Calculated properties

r²SCAN shifted to the HSE06 gap run on LiNbFeSi (space group F-43m, no. 216) finished: direct absorption at 589 nm = 3.5 per μm, efficiency of an ideal solar cell 0.5 μm thick by direct absorption = 11.1 %
r²SCAN+rVV10 shifted to the HSE06 gap run on K2SeBr6 (space group Fm-3m) finished: direct absorption at 589 nm = 0.00 per μm, efficiency of an ideal solar cell 0.5 μm thick by direct absorption = 8.3 %